DFT results

NH4Fe3(SO4)2(OH)6 (C2) was studied in r²SCAN+U+rVV10, where its density equals 2.99 g/cm³ and its energy above competing phases equals 2 meV/atom. In experiments on NH4Fe3(SO4)2(OH)6 (ammoniojarosite, R-3m), the density is 3.028 g/cm³.
Within r2SCAN, Co1 Fe1 Ga1 Mn1 (Pmmm, No. 47) is found to have an interband ε2 (0.5 eV) of 45, an interband ε2 (0.75 eV) of 60, an interband ε2 (1 eV) of 42, an interband ε2 (1.25 eV) of 33, an interband ε2 (1.5 eV) of 27 and an interband ε2 (2 eV) of 21.
Within SOGGA11, VGeO4 (Cmmm) is found to have a density of states within about 0.4 eV of the Fermi level of 0.457 states/eV per atom, a spin polarisation near the Fermi level of 71.67 % and a largest spin moment on one atom of 0.861 μB.
Within r2SCAN, BaCdF4 (Cmc21) is found to have a lowest optical phonon at the zone centre (negative if imaginary) of 60.06 cm⁻¹, a mean electronic relative permittivity of 2.375 and a long-wavelength refractive index (mean over directions) of 1.541.
C₁₈H₁₆ClN₃O₂ (P1̄, No. 2) was studied in r²SCAN+rVV10, where its volume equals 10 Å³ per atom.
Antimony-site tellurium (TeSb) in Bi1 Sb3 Se6 (P2₁/m, No. 11) (2e (0.35, 0.25, 0.93), under optimal growth conditions for forming this defect) was studied in r²SCAN+rVV10 with HSE06 band edges, where its formation energy with Fermi level at valence band top (charge +1) equals -0.10 eV, its formation energy with Fermi level at valence band top (charge 0) equals 0.60 eV and its formation energy with Fermi level at valence band top (charge -1) equals 1.06 eV.
Ba3 Ga2 Ge4 In2 (P3̄m1, No. 164) was studied in r2SCAN, where its mean Bader basin volume (Ba) equals 29.0 Å³, its mean Bader basin volume (In) equals 24.8 Å³, its mean Bader basin volume (Ga) equals 25.8 Å³ and its mean Bader basin volume (Ge) equals 30.6 Å³.
Al1 In1 Mg1 Te4 (I4̄, No. 82) (ε_[100] = -1%, uniaxial) was studied in r2SCAN, where its volume equals 34 Å³ per atom.
O15 Pb5 Ti2 Zr3 (Cm, No. 8) was studied in r2SCAN (remark: signs depend on the cell's orientation), where its ions' part of the Pockels coefficient (r33) equals 11.9 pm/V, its ions' part of the Pockels coefficient (r62) equals -10.2 pm/V, its ions' part of the Pockels coefficient (r51) equals 10.2 pm/V, its ions' part of the Pockels coefficient (r42) equals 10.6 pm/V, its ions' part of the Pockels coefficient (r21) equals -6.79 pm/V and its ions' part of the Pockels coefficient (r13) equals 5.73 pm/V.
A 2D slab of Cr1 Nb1 S5 (P2₁/m, No. 11) (number of layers: 1) was studied in r²SCAN+rVV10, where its density of states within about 0.2 eV of the Fermi level equals 0.292 states/eV per atom, its spin polarisation near the Fermi level equals 60.64 % and its largest spin moment on one atom equals 2.647 μB.
Within r2SCAN, Ba1 Co2 Sn8 (Cccm, No. 66) is found to have a states at the Fermi level of 0.43 per eV per atom.
Cr1 Mn2 Ni1 (P4/mmm, No. 123) was studied in r²SCAN+SOC, where its orbital moments (spins along c, Ni) equals 0.047 μB and its orbital moments (spins along a, Ni) equals 0.048 μB.
Nb2 S4 Se2 W1 (Cm, No. 8) was studied in r²SCAN+rVV10, where its shear modulus equals 30.7 GPa, its Young's modulus equals 77.1 GPa, its Poisson ratio equals 0.26, its density equals 6.05 g/cm³, its hydrostatic bulk modulus equals 39.9 GPa and its universal anisotropy index equals 6.3.
Within r2SCAN, the (110) surface of full-Heusler LuNi₂Sn (LuNi₂Sn termination above LuNi₂Sn) is found to have an outer atoms move out from slab middle (Ni) of -0.15 Å, an outer atoms move out from slab middle (Lu) of 0.24 Å and an outer atoms move out from slab middle (Sn) of 0.05 Å.
P2 S6 Sn2 (P2₁/c, No. 14) was studied in r2SCAN, where its energy above hull equals 7 meV/atom, its cohesive energy equals 3.51 eV/atom, its density equals 3.39 g/cm³ and its formation energy with spin-orbit coupling equals -0.403 eV/atom. Measurements on P2 S6 Sn2 (Pc) find a density of 3.54 g/cm³ (298 K).
Mg2 O16 Zr7 (P1̄, No. 2) (temperature: 300) was studied in Boltzmann equation in PET-MAD, on a structure that the potential relaxed and DFT didn't, where its mean lattice thermal conductivity at 300 K by the Boltzmann equation in a learned potential equals 1.54 W/(m K), its lattice thermal conductivity in its best direction at 300 K by the Boltzmann equation in a learned potential equals 1.62 W/(m K), its lattice thermal conductivity in its worst direction at 300 K by the Boltzmann equation in a learned potential equals 1.48 W/(m K), its ratio of the best direction's lattice thermal conductivity to the worst's at 300 K by the Boltzmann equation in a learned potential equals 1.10, its mean lattice thermal conductivity with one isotope of each element at 300 K by the Boltzmann equation in a learned potential equals 1.54 W/(m K) and its mean width of the phonons, as a share of their frequency, at 300 K by the Boltzmann equation in a learned potential equals 6.32 %.
F4 O1 Os1 (P2₁/c, No. 14) was studied in r²SCAN+rVV10 shifted to the HSE06 gap, where its calculated onset above band gap equals 0.02 eV, its direct absorption at 589 nm equals 0.00 per μm and its efficiency of an ideal solar cell 0.5 μm thick by direct absorption equals 9.9 %.
Within r2SCAN, the (20-1) surface of La3Au4Al2 (C2/m) (ending in La over Au) is found to have a work function of 2.6 eV.
The K_Pb–Pb_K double antisite in Be2 F8 K2 Pb1 (R3̄m, No. 166) (charge: 0) was studied in r2SCAN, where its energy to exchange two nearby atoms equals 0.35 eV.
C10H16O10Zn (P-1) was studied in r²SCAN+rVV10, where its elastic constant (C45) equals 1.9 GPa, its elastic constant (C46) equals -0.5 GPa and its elastic constant (C56) equals 2.7 GPa.
Within r²SCAN+U, K1 Li1 Mn1 O2 (C2/m, No. 12) (absolute temperature 300 K) is found to have a median speed (heat carriers along the best direction) of 1.8 km/s and a median lifetime (heat carriers along the best direction) of 2.1 ps.
In1 Ti3 (I4/mmm, No. 139) (ε_[001] = -1%, uniaxial) was studied in r2SCAN, where its mean transverse strain equals 0.312 %.
Within r2SCAN, ScB4 (P4/mbm) is found to have a density of 3.12 g/cm³, an energy above competing phases of 24 meV/atom, a cohesive energy of 6.29 eV/atom and a states at Fermi level of 0.11 per eV per atom.
Within HSE06, S1 Sc4 (R3̄m, No. 166) (pressure: 1 GPa) is found to have a lowest optical phonon at the zone centre (negative if imaginary) of 86.31 cm⁻¹.
VGaF3 (Pm-3m) was studied in r²SCAN+rVV10, where its largest spin moment on one atom equals 2.362 μB.
Within r2SCAN, NiPdCuGa (F-43m) is found to have a mean Bader basin volume (Ni) of 11.9 Å³, a mean Bader basin volume (Pd) of 15.8 Å³, a mean Bader basin volume (Cu) of 11.0 Å³ and a mean Bader basin volume (Ga) of 11.6 Å³.
A neutral Cd-on-Sn antisite in ilmenite CdSnO3 (R-3) (40-atom cell, from the pure elements) was studied in r2SCAN, where its defect formation energy equals 5.3 eV.
Within r2SCAN, Cr1 Fe2 Pd9 (P4/mmm, No. 123) is found to have a volume of 15 Å³ per atom.
K2PdF4 (C2/m) was studied in r2SCAN, where its electronic permittivity equals 2.29, its ionic permittivity equals 2.47, its refractive index equals 1.51, its birefringence equals 0.099, its reflectance below the gap equals 0.042 and its electronic polarisability equals 8.62 Å³ per formula unit.
Within r2SCAN, HfIr2Pd (P4/mmm) is found to have a quadrupole coupling size (Pd) of 36.4 MHz and a highest NQR line (Pd) of 10.9 MHz.
Co1 I1 Te1 (Pmmn, No. 59) was studied in PBEsol+DMFT, where its largest lasting moment of a d shell in the paramagnet equals 0.204 μB, its largest instantaneous moment of a d shell equals 1.357 μB and its mass enhancement of the quasiparticles equals 1.534.
Al1 Am1 O5 Ta1 (C2/c, No. 15) was studied in r2SCAN, where its mean electron mass equals 1.20 electron masses.